Calculated properties

Calculations on Re3Tl2S6 (C2/c) with r²SCAN yield a nearest neighbours (S–S) of 2.12 Å, a nearest neighbours (Re–S) of 2.39 Å and a nearest neighbours (Tl–S) of 3.03 Å.
With r²SCAN, we obtain for Sn2RhLa (Cmcm) a nearest neighbours (Rh–Sn) of 2.64 Å, a nearest neighbours (La–Sn) of 3.24 Å and a nearest neighbours (La–Rh) of 3.44 Å.
Calculations on Ca2Ni4ZnSn3 (P-4m2) with r²SCAN yield a nearest neighbours (Ni–Sn) of 2.49 Å, a nearest neighbours (Ni–Zn) of 2.49 Å and a nearest neighbours (Ca–Ni) of 3.29 Å.
With r²SCAN, we obtain for Cu3NiCa3 (C2/m) a nearest neighbours (Ni–Cu) of 2.38 Å, a nearest neighbours (Cu–Cu) of 2.46 Å, a nearest neighbours (Ca–Cu) of 2.89 Å and a nearest neighbours (Ca–Ni) of 2.92 Å.
Calculations on Np2PbRb3O9 (P-3m1) with r2SCAN+U yield a nearest neighbours (Np–O) of 2.02 Å, a nearest neighbours (Pb–O) of 2.31 Å and a nearest neighbours (Rb–O) of 3.03 Å.
Calculations on Ti8C5 (R-3m) with r²SCAN yield a nearest neighbours (Ti–C) of 2.10 Å.
Calculations on Sb3AsTe6 (P21/m) with r2SCAN+rVV10 yield a nearest neighbours (As–Te) of 2.63 Å and a nearest neighbours (Sb–Te) of 2.83 Å.
With r²SCAN, we obtain for CuMoNb2 (P4/mmm) a nearest neighbours (Nb–Cu) of 2.74 Å and a nearest neighbours (Nb–Mo) of 2.75 Å.
Calculations on Th2Ce3LaP6 (C2/m) with r2SCAN+rVV10 yield a nearest neighbours (Ce–P) of 2.93 Å, a nearest neighbours (Th–P) of 2.93 Å and a nearest neighbours (La–P) of 2.99 Å.
With r²SCAN, we obtain for ZnNi8Ge2 (Immm) a nearest neighbours (Ni–Ge) of 2.37 Å, a nearest neighbours (Ni–Zn) of 2.45 Å and a nearest neighbours (Ni–Ni) of 2.47 Å.
Calculations on C9H11NO5 (P21) with r2SCAN+rVV10 yield a nearest neighbours (C–H) of 1.09 Å, a nearest neighbours (C–O) of 1.21 Å and a nearest neighbours (C–N) of 1.36 Å.
Calculations on Al3AgMg2 (R-3m) with r²SCAN yield a nearest neighbours (Ag–Al) of 2.66 Å and a nearest neighbours (Mg–Al) of 3.12 Å.